Computed values

At the r2SCAN meta-GGA level, D023 zirconium trialuminide [I4/mmm] shows a unit-cell volume of 275.7 Å³, a number of formula units Z of 4 and a volume per atom of 17.23 Å³.

According to r2SCAN+U, Yb2CuGe4O12 [P-1] has a unit-cell volume of 246.6 Å³ and a number of atoms in the cell of 19.

At the r2SCAN meta-GGA level, vacancy-ordered double perovskite Rb2SnCl6 [Fm-3m] shows a unit-cell volume (36 atoms) of 1046 Å³.

At the DFT (PBEsol) level, NbFeNiSi2 [I-4m2] shows a unit-cell volume (10 atoms) of 126.5 Å³ and a volume per atom of 12.65 Å³.

According to r2SCAN+D4, telluronevskite (Bi3TeSe2) [P-3m1] has a unit-cell volume of 383.5 Å³, a number of formula units Z of 2 and a volume per atom of 31.96 Å³.

According to HSE06+D3(BJ), PtSnTe3S [P3m1] has a unit-cell volume (Z = 1) of 144.4 Å³.

According to BLYP, AgTlGeH6 [P312] has a unit-cell volume (Z = 1) of 130.6 Å³.

According to PET-OMat-S (machine-learned potential), Hg2SiS4 [I-42m] has a unit-cell volume (Z = 2) of 360.8 Å³.

At the r2SCAN meta-GGA level, Ga5NSb4 [Imm2] shows a unit-cell volume of 491.7 Å³ and a number of formula units Z of 2.

At the r2SCAN+rVV10 level, La10S19 [P4_2/n] shows a unit-cell volume of 1358 Å³ and a number of formula units Z of 2.

According to LAK, cubic antiperovskite Sr3SnO has a unit-cell volume of 140.6 Å³ and a number of formula units Z of 1.

At the PET-MAD-S 1.6+D3(BJ) (machine-learned potential) level, Bi3SbSe3Te3 [Cm] shows a unit-cell volume (20 atoms) of 627.9 Å³.

At the SevenNet-l3i5+D3(BJ) (machine-learned potential) level, Bi2Se2IBr [Pm] shows a unit-cell volume of 197.1 Å³ and a number of formula units Z of 1.

At the r2SCAN meta-GGA level, MoCrN [P4/nmm] shows a unit-cell volume (Z = 2) of 63.38 Å³.

At the r2SCAN meta-GGA level, TlGeBO5 [C2/c] shows a unit-cell volume of 315.5 Å³ and a number of atoms in the cell of 32.

According to r2SCAN meta-GGA, FeTi16Sn3O40 [P1] has a unit-cell volume (Z = 1) of 641.4 Å³.

At the r2SCAN meta-GGA level, Tl2AgAl3Si3O12 [P3] shows a unit-cell volume of 610.3 Å³, a number of formula units Z of 2 and a volume per atom of 14.53 Å³.

At the r2SCAN meta-GGA level, LaYGe3 [C222_1] shows a unit-cell volume (20 atoms) of 488.4 Å³ and a volume per atom of 24.42 Å³.

At the MACE-MPA-0 (machine-learned potential) level, Sn3Te [P4/mmm] shows a unit-cell volume (4 atoms) of 122.1 Å³ and a volume per atom of 30.52 Å³.

At the SOGGA level, CdMg3S4 [I-42m] shows a unit-cell volume of 366.3 Å³, a number of formula units Z of 2 and a volume per atom of 22.89 Å³.

At the DFT (PBE) level, CuCo4Ni3 [P-4m2] shows a unit-cell volume of 88.17 Å³ and a number of atoms in the cell of 8.

According to r2SCAN meta-GGA, In2GeO [R-3m] has a unit-cell volume (hexagonal axes) of 471.8 Å³, a number of formula units Z of 6 and a volume per atom of 19.66 Å³.

At the WC level, c-hafnium dioxide shows a unit-cell volume of 128.1 Å³ and a number of formula units Z of 4.

According to PBE+U, europium orthosilicate [P2_1/c] has a unit-cell volume of 406.0 Å³ and a number of formula units Z of 4.

At the r2SCAN meta-GGA level, InRuIrSn [Imm2] shows a unit-cell volume (8 atoms) of 133.1 Å³.

According to SevenNet-0 (machine-learned potential), SrMgTi2O6 [I4mm] has a unit-cell volume of 270.1 Å³, a number of atoms in the cell of 20 and a volume per atom of 13.51 Å³.

At the PET-OMat-S (machine-learned potential) level, V2Te3 [R-3] (remark: not the ground state) shows a unit-cell volume (hexagonal axes) of 751.7 Å³ and a number of atoms in the cell of 30.

At the r2SCAN meta-GGA level, Y4AgZn [P4/mmm] shows a unit-cell volume (Z = 1) of 160.4 Å³.

According to DFT (PBE), BAlN2 [P3m1] has a unit-cell volume (4 atoms) of 33.41 Å³ and a volume per atom of 8.351 Å³.

At the r2SCAN meta-GGA level, Ta4Mn5NbNi2 [C2/m] shows a unit-cell volume (Z = 2) of 322.9 Å³.

At the r2SCAN meta-GGA level, ordered Zr0.5Ti0.5O2 [C2] shows a unit-cell volume (12 atoms) of 155.3 Å³.

At the SOGGA level, calcium fluoride [Fm-3m] shows a unit-cell volume (12 atoms) of 159.5 Å³.